DFT results

With PBEsol, we obtain for MgSn3Se4 (Cmmm) a conventional cell volume (Z = 2) of 400.7 Å³ and a volume per atom of 25.05 Å³.
Calculations on Cd3Sn2SeTe4 (R3m) with r2SCAN yield a conventional cell volume (hexagonal axes) of 859.3 Å³ and a number of formula units Z of 3.
With SevenNet-0 (machine-learned potential), we obtain for Sr2GeAl7 (P-4m2) a conventional cell volume (Z = 1) of 223.4 Å³.
Calculations on 3C-gallium phosphide with r2SCAN yield a conventional cell volume (Z = 4) of 164.5 Å³.
Calculations on AlNbBr8 (Cmcm) with r2SCAN+rVV10 yield a conventional cell volume (40 atoms) of 1264 Å³ and a volume per atom of 31.59 Å³.
With PBE, we obtain for Na2KS3 (Amm2) a conventional cell volume of 619.8 Å³ and a number of atoms in the cell of 24.
With PET-MAD-S 1.6 (machine-learned potential), we obtain for Nb2AlN3 (C2/m) a conventional cell volume of 239.1 Å³, a number of atoms in the cell of 24 and a volume per atom of 9.962 Å³.
With PBEsol, we obtain for Zr2Ag (I4/mmm) a conventional cell volume (6 atoms) of 123.4 Å³.
Calculations on U3RuRh2Sn3 (P-6) with BEEF-vdW yield a conventional cell volume (9 atoms) of 193.6 Å³.
Calculations on Pt3In7 (Im-3m) with PBEsol yield a conventional cell volume (40 atoms) of 843.8 Å³ and a volume per atom of 21.09 Å³.
Calculations on BeTe (F-43m) with r2SCAN yield a conventional cell volume of 182.0 Å³ and a number of formula units Z of 4.
Calculations on KNbO3 (Pm-3m) with PBE yield a conventional cell volume (5 atoms) of 64.90 Å³.
With r2SCAN+U, we obtain for Cs2LiCu3F12 (R-3m) a conventional cell volume (hexagonal axes) of 777.1 Å³, a number of atoms in the cell of 54 and a volume per atom of 14.39 Å³.
With rev-vdW-DF2, we obtain for orthorhombic germanium telluride a conventional cell volume of 214.8 Å³ and a number of formula units Z of 4.
Calculations on Nb4CuGa (I422) with r2SCAN yield a conventional cell volume of 198.5 Å³ and a number of formula units Z of 2.
Calculations on Hg5CdTe2S4 (C2) with r2SCAN+rVV10 yield a conventional cell volume (Z = 2) of 675.4 Å³.